Simulation summary

| Compound | Symmetry | Case | Theory | Result | experimental value |
|---|---|---|---|---|---|
| InAs | No. 129 | - | HSE06+D3(BJ) | lowest optical phonon at the zone centre (negative if imaginary) 59.05 cm⁻¹ | - |
| Sn4PbGeSi2 | No. 8 | (001)-plane biaxial strain: -1.5% | r2SCAN | lowest optical phonon at the zone centre (negative if imaginary) 20.69 cm⁻¹ | - |
| MgHfPd2 | No. 225 | (111)-plane biaxial strain: +3% | r2SCAN | lowest optical phonon at the zone centre (negative if imaginary) 79.12 cm⁻¹ | - |
| NbRh3Cd2 | No. 123 | - | PBEsol | lowest optical phonon at the zone centre (negative if imaginary) 93.82 cm⁻¹ | - |
| ordered Hf0.5Ti1.5MoPt | No. 107 | (110) in-plane biaxial strain of +2.4%, no out-of-plane cell relaxation | r2SCAN | lowest optical phonon at the zone centre (negative if imaginary) 58.82 cm⁻¹ | - |
| ordered Zr2PSe1.5S0.5 | No. 6 | uniaxial [100] strain of -2.25% | r2SCAN+D3(BJ) | lowest optical phonon at the zone centre (negative if imaginary) 90.64 cm⁻¹ | - |
| SiO2 | No. 20 | - | PBEsol | lowest optical phonon at the zone centre (negative if imaginary) 40.92 cm⁻¹; mean electronic relative permittivity 2.228; long-wavelength refractive index (mean over directions) 1.493 | SiO2 (amorphous): electronic permittivity 2.13, refractive index 1.458 (fibre core) |
| SrCa2Cu | No. 99 | - | PET-OMat-S (machine-learned potential) | lowest optical phonon at the zone centre (negative if imaginary) 64.23 cm⁻¹ | - |
| Pb4MgSe2Te3 | R3m | - | r2SCAN | lowest optical phonon at the zone centre (negative if imaginary) 29.80 cm⁻¹ | - |
| HfIn2Sn | I-4m2 | - | r2SCAN | lowest optical phonon at the zone centre (negative if imaginary) 69.74 cm⁻¹ | - |
| Ag6AsPS8 | No. 6 | - | PBEsol | lowest optical phonon at the zone centre (negative if imaginary) 27.59 cm⁻¹ | - |
| RbPbIrH6 | F-43m | - | HSE06 | lowest optical phonon at the zone centre (negative if imaginary) 27.42 cm⁻¹ | - |